Calculations on NbAu4 (I4/m, No. 87) with HSE06 yield a volume of the conventional unit cell of 173.0 Å³ and a number of atoms in the cell of 10. Calculations on In (P6/mmm, No. 191) with RPBE+D3 yield a volume of the conventional unit cell of 28.30 Å³ and a number of atoms in the cell of 1. Calculations on Ca2SnBr6 (P-3m1, No. 164) with r2SCAN+rVV10 yield a volume of the conventional unit cell (Z = 2) of 588.4 Å³. With LDA, we obtain for Ga4Al4NP7 (Cm, No. 8) a volume of the conventional unit cell of 594.7 Å³, a number of formula units Z of 2 and a volume per atom of 18.58 Å³. With HSE12, we obtain for ZrNbTaAu2 (Cmcm) a volume of the conventional unit cell (20 atoms) of 367.9 Å³ and a volume per atom of 18.39 Å³. With r2SCAN, we obtain for MgZr3C (Pm-3m, No. 221) a volume of the conventional unit cell (5 atoms) of 97.15 Å³ and a volume per atom of 19.43 Å³. Calculations on Sr3Pd6Sn3As2P (Fmm2, No. 42) with PET-MAD-S 1.6 (machine-learned potential) yield a volume of the conventional unit cell of 1289 Å³ and a number of formula units Z of 4. Calculations on Au2Al (Fm-3m, No. 225) with EAM (force field) yield a volume of the conventional unit cell of 224.5 Å³ and a number of atoms in the cell of 12.